DFT results

LaTeF (P63/mmc), electrons; HSE06 + SOC; largest ratio of power factor to scattering time at 300 K: 2.2 ×10¹⁰ W/(m K² s); largest ratio of power factor to scattering time at 600 K: 6.0 ×10¹⁰ W/(m K² s); largest ratio of power factor to scattering time at 900 K: 15 ×10¹⁰ W/(m K² s)
SrCrO4 (strontium chromate(VI)) (Cmcm); r²SCAN + SOC; magnitude of the valence-band spin splitting: 0.00 meV; spin-splitting coefficient αVB: 0.00 eV Å; magnitude of the conduction-band spin splitting: 0.00 meV; conduction band spin splitting parameter αc: 0.00 eV Å
HfTa2Nb5 (P4/mmm); linear response in r²SCAN; total EPC strength: 1.88
Ba2P2O7 (P1); r2SCAN meta-GGA; modulus of elasticity in shear: 27.9 GPa; elastic modulus (E): 72.6 GPa; Poisson ratio (ν): 0.30; crystallographic density Dx: 4.44 g cm⁻³; bulk modulus of elasticity: 57.6 GPa; universal anisotropy: 1.3; vs expt.: Ba2P2O7 (phase not stated): density 3.9 g/cm³ (293 K)
Sr3BCNCl2 (Pnma), temperature: 300 K; r2SCAN meta-GGA; κ-weighted median phonon group velocity for transport along the most conductive direction: 1.7 km s⁻¹; median relaxation time τ of the heat carriers in the direction of maximum thermal conductivity: 3.8 ps
CFN (I4mm); DFT-LDA (remark: doubtful); hole eff. mass (directional harmonic avg.): 3.147 m0
Ca2Au6Sb (P-3m1); r2SCAN meta-GGA (remark: metallic, and in good metals electrons carry most of the heat); K/μ: 5.55; speed of longitudinal sound waves: 3.01 km s⁻¹; shear wave velocity: 1.15 km s⁻¹; Debye sound velocity vD: 1.30 km s⁻¹; Debye temperature: 139 K; minimal lattice thermal conductivity (k_min): 0.38 W/(m·K)
C13H10Cl2N2PtS (P-1); HSE06 hybrid DFT; calculated Eg (direct): 2.31 eV; calculated electronic band gap Eg with SOC included: 2.25 eV; calculated minimum direct band gap with spin-orbit coupling: 2.28 eV
(001)-oriented NaNbO2F2 surface (P21/c), O termination above NaF, from the bulk band edges; r2SCAN meta-GGA; surface ionization potential (IP): 8.16 eV
Zr4Co3Ge (Pm); r2SCAN meta-GGA; net magnetization: 0.050 T; DOS spin polarization at EF: -8 %
Mg2MnNbO6 (P1), at 300 K; r²SCAN+U; cubic anharmonic force as a percentage of the harmonic force at classical thermal displacements: 15; percentage contribution of four-phonon processes to the scattering of heat-carrying phonons: 5; coherence contribution to lattice thermal conductivity in percent: 5
tetragonal BaTiO3 (P4mm), Ni on Ba's site; HSE06 hybrid DFT (remark: By its imaginary polar vibration the perfect crystal would distort at 0 K, and these numbers are for the undistorted form); PL FWHM (300 K, electron capture, initial charge +1): 0.65 eV
NdCu2GeP (I4mm); HSEsol; magnetic moment: 0.62 μ_B/atom
TiVGeC (P63mc); r2SCAN meta-GGA; principal EFG component Vzz at the C site: 0.03 ×10²¹ V/m²
CoInGaO4 (Imma), temperature: 600 K; r²SCAN+U; median mean free path Λ of thermal energy carriers: 72 nm; median speed of heat-carrying phonons: 3.3 km s⁻¹; τ_median of heat-conducting phonons: 20 ps
TbPO4 (I41/amd); MS2 (remark: 4f levels left out); calculated Eg (direct): 6.56 eV